crystal	space group	functional	result
intermetallic Ca$_3$AgAl$_3$	C2/m	r2SCAN	electric field gradient (EFG) V$_{zz}$ at silver nuclei 4.89 ×10²¹ V/m²; asymmetry parameter of the electric field gradient at Ag 0.09
cadmium zirconium tungsten oxide CdZrWO$_6$	P4$_2$nm	r2SCAN	electric field gradient (EFG) V$_{zz}$ at cadmium nuclei -5.84 ×10²¹ V/m²; asymmetry parameter of the electric field gradient at Cd 0.84; electric field gradient (EFG) V$_{zz}$ at zirconium nuclei 3.49 ×10²¹ V/m²; asymmetry parameter of the electric field gradient at Zr 0.81; size of the Zr NMR quadrupolar coupling C$_Q$ 14.9 MHz; Zr NQR frequency ν$_{NQR}$ (highest line) 4.06 MHz
intermetallic Ni$_3$Au$_2$Al$_2$	R$\bar{3}$m	r2SCAN	electric field gradient (EFG) V$_{zz}$ at aluminum nuclei 2.27 ×10²¹ V/m²; asymmetry parameter of the electric field gradient at Al 0.00; size of the Al NMR quadrupolar coupling C$_Q$ 8.06 MHz; Al NQR frequency ν$_{NQR}$ (highest line) 2.42 MHz
YAg(SO$_4$)$_2$	R$\bar{3}$	r2SCAN	electric field gradient (EFG) V$_{zz}$ at silver nuclei 0.73 ×10²¹ V/m²; asymmetry parameter of the electric field gradient at Ag 0.00; electric field gradient (EFG) V$_{zz}$ at yttrium nuclei -2.89 ×10²¹ V/m²; asymmetry parameter of the electric field gradient at Y 0.00; electric field gradient (EFG) V$_{zz}$ at sulfur nuclei -3.25 ×10²¹ V/m²; asymmetry parameter of the electric field gradient at S 0.00
Sc4SiC2Bi	P-6m2	r2SCAN	electric field gradient (EFG) V$_{zz}$ at silicon nuclei -9.39 ×10²¹ V/m²; asymmetry parameter of the electric field gradient at Si 0.00; electric field gradient (EFG) V$_{zz}$ at carbon nuclei 0.50 ×10²¹ V/m²; asymmetry parameter of the electric field gradient at C 0.00; electric field gradient (EFG) V$_{zz}$ at bismuth nuclei -82.8 ×10²¹ V/m²; asymmetry parameter of the electric field gradient at Bi 0.00
CsC$_2$N$_5$	C2/c	r2SCAN	electric field gradient (EFG) V$_{zz}$ at cesium nuclei 5.12 ×10²¹ V/m²; asymmetry parameter of the electric field gradient at Cs 0.12; size of the Cs NMR quadrupolar coupling C$_Q$ 0.425 MHz; Cs NQR frequency ν$_{NQR}$ (highest line) 0.091 MHz
tantalum gold sulfide Ta$_{14}$AuS$_2$	R$\bar{3}$	r2SCAN	electric field gradient (EFG) V$_{zz}$ at sulfur nuclei -2.97 ×10²¹ V/m²; asymmetry parameter of the electric field gradient at S 0.00; size of the S NMR quadrupolar coupling C$_Q$ 4.99 MHz; S NQR frequency ν$_{NQR}$ (highest line) 2.49 MHz
intermetallic VW$_2$Mo$_2$	R$\bar{3}$m	r2SCAN	electric field gradient (EFG) V$_{zz}$ at molybdenum nuclei -0.32 ×10²¹ V/m²; asymmetry parameter of the electric field gradient at Mo 0.00; size of the Mo NMR quadrupolar coupling C$_Q$ 0.170 MHz; Mo NQR frequency ν$_{NQR}$ (highest line) 0.051 MHz
Ba6RhAgAu2	R3	r2SCAN	electric field gradient (EFG) V$_{zz}$ at rhodium nuclei -0.24 ×10²¹ V/m²; asymmetry parameter of the electric field gradient at Rh 0.00; electric field gradient (EFG) V$_{zz}$ at silver nuclei -1.44 ×10²¹ V/m²; asymmetry parameter of the electric field gradient at Ag 0.00
intermetallic Ca$_2$AgGa$_6$Sn	P$\bar{4}$m2	r2SCAN	electric field gradient (EFG) V$_{zz}$ at tin nuclei -7.63 ×10²¹ V/m²; asymmetry parameter of the electric field gradient at Sn 0.00
intermetallic Sc$_4$ZrCo	C2/m	r2SCAN	electric field gradient (EFG) V$_{zz}$ at zirconium nuclei 5.31 ×10²¹ V/m²; asymmetry parameter of the electric field gradient at Zr 0.30; size of the Zr NMR quadrupolar coupling C$_Q$ 22.6 MHz; Zr NQR frequency ν$_{NQR}$ (highest line) 6.67 MHz; electric field gradient (EFG) V$_{zz}$ at cobalt nuclei -3.04 ×10²¹ V/m²; asymmetry parameter of the electric field gradient at Co 0.26
scandium rhodium gallium germanide Sc$_2$Rh$_2$Ga$_3$Ge	Cm	r2SCAN	electric field gradient (EFG) V$_{zz}$ at germanium nuclei 6.25 ×10²¹ V/m²; asymmetry parameter of the electric field gradient at Ge 0.47; size of the Ge NMR quadrupolar coupling C$_Q$ 29.6 MHz; Ge NQR frequency ν$_{NQR}$ (highest line) 4.85 MHz
iron nickel rhodium nitride FeNi$_2$RhN	P4/mmm	r2SCAN	electric field gradient (EFG) V$_{zz}$ at iron nuclei -3.47 ×10²¹ V/m²; asymmetry parameter of the electric field gradient at Fe 0.00; electric field gradient (EFG) V$_{zz}$ at nickel nuclei 2.02 ×10²¹ V/m²; asymmetry parameter of the electric field gradient at Ni 0.19; size of the Ni NMR quadrupolar coupling C$_Q$ 7.93 MHz; Ni NQR frequency ν$_{NQR}$ (highest line) 3.99 MHz
Sr$_2$Rh$_4$GeSb$_3$	P$\bar{4}$m2	r2SCAN	electric field gradient (EFG) V$_{zz}$ at strontium nuclei 1.10 ×10²¹ V/m²; asymmetry parameter of the electric field gradient at Sr 0.28; size of the Sr NMR quadrupolar coupling C$_Q$ 8.15 MHz; Sr NQR frequency ν$_{NQR}$ (highest line) 1.35 MHz; electric field gradient (EFG) V$_{zz}$ at germanium nuclei -8.64 ×10²¹ V/m²; asymmetry parameter of the electric field gradient at Ge 0.00
Y2Ga3Sn3	Pmmm	r2SCAN	electric field gradient (EFG) V$_{zz}$ at yttrium nuclei -1.40 ×10²¹ V/m²; asymmetry parameter of the electric field gradient at Y 0.65
scandium tungsten carbide Sc$_2$WC$_2$	C2/c	r2SCAN	electric field gradient (EFG) V$_{zz}$ at tungsten nuclei -28.2 ×10²¹ V/m²; asymmetry parameter of the electric field gradient at W 0.49; electric field gradient (EFG) V$_{zz}$ at carbon nuclei 1.30 ×10²¹ V/m²; asymmetry parameter of the electric field gradient at C 0.58
MgFeTeO$_6$	P312	r²SCAN+U	electric field gradient (EFG) V$_{zz}$ at magnesium nuclei 0.90 ×10²¹ V/m²; asymmetry parameter of the electric field gradient at Mg 0.19; size of the Mg NMR quadrupolar coupling C$_Q$ 4.34 MHz; Mg NQR frequency ν$_{NQR}$ (highest line) 1.29 MHz; electric field gradient (EFG) V$_{zz}$ at iron nuclei -2.22 ×10²¹ V/m²; asymmetry parameter of the electric field gradient at Fe 0.95
Sc4CoAg	F-43m	r2SCAN	electric field gradient (EFG) V$_{zz}$ at cobalt nuclei 6.40 ×10²¹ V/m²; asymmetry parameter of the electric field gradient at Co 0.00; size of the Co NMR quadrupolar coupling C$_Q$ 65.0 MHz; Co NQR frequency ν$_{NQR}$ (highest line) 13.9 MHz; electric field gradient (EFG) V$_{zz}$ at silver nuclei -2.61 ×10²¹ V/m²; asymmetry parameter of the electric field gradient at Ag 0.00
ThCr2Si2-type PuCo$_2$Si$_2$	-	r2SCAN	electric field gradient (EFG) V$_{zz}$ at cobalt nuclei -4.28 ×10²¹ V/m²; asymmetry parameter of the electric field gradient at Co 0.00; size of the Co NMR quadrupolar coupling C$_Q$ 43.5 MHz; Co NQR frequency ν$_{NQR}$ (highest line) 9.31 MHz; electric field gradient (EFG) V$_{zz}$ at silicon nuclei 2.44 ×10²¹ V/m²; asymmetry parameter of the electric field gradient at Si 0.00
barium copper gold phosphide Ba$_2$CuAuP$_2$	P$\bar{6}$m2	r²SCAN+rVV10	electric field gradient (EFG) V$_{zz}$ at barium nuclei -7.41 ×10²¹ V/m²; asymmetry parameter of the electric field gradient at Ba 0.00; size of the Ba NMR quadrupolar coupling C$_Q$ 42.3 MHz; Ba NQR frequency ν$_{NQR}$ (highest line) 21.1 MHz; electric field gradient (EFG) V$_{zz}$ at copper nuclei 11.3 ×10²¹ V/m²; asymmetry parameter of the electric field gradient at Cu 0.00
orthorhombic AlBiMg6	Amm2	r2SCAN	electric field gradient (EFG) V$_{zz}$ at aluminum nuclei 2.10 ×10²¹ V/m²; asymmetry parameter of the electric field gradient at Al 0.20; size of the Al NMR quadrupolar coupling C$_Q$ 7.44 MHz; Al NQR frequency ν$_{NQR}$ (highest line) 2.21 MHz; electric field gradient (EFG) V$_{zz}$ at bismuth nuclei -8.59 ×10²¹ V/m²; asymmetry parameter of the electric field gradient at Bi 0.88
Sr2YCu2NiO7	Ima2	r²SCAN+U	electric field gradient (EFG) V$_{zz}$ at copper nuclei -9.76 ×10²¹ V/m²; asymmetry parameter of the electric field gradient at Cu 0.03; size of the Cu NMR quadrupolar coupling C$_Q$ 51.9 MHz; Cu NQR frequency ν$_{NQR}$ (highest line) 26.0 MHz; electric field gradient (EFG) V$_{zz}$ at nickel nuclei 7.85 ×10²¹ V/m²; asymmetry parameter of the electric field gradient at Ni 0.04
Y$_6$CAs$_2$	P2$_1$/c	r2SCAN	electric field gradient (EFG) V$_{zz}$ at carbon nuclei 0.53 ×10²¹ V/m²; asymmetry parameter of the electric field gradient at C 0.76; electric field gradient (EFG) V$_{zz}$ at arsenic nuclei -5.89 ×10²¹ V/m²; asymmetry parameter of the electric field gradient at As 0.50; size of the As NMR quadrupolar coupling C$_Q$ 44.3 MHz; As NQR frequency ν$_{NQR}$ (highest line) 23.0 MHz
cadmium phosphide CdP$_{15}$	P$\bar{1}$	r²SCAN+rVV10	electric field gradient (EFG) V$_{zz}$ at cadmium nuclei -14.7 ×10²¹ V/m²; asymmetry parameter of the electric field gradient at Cd 0.65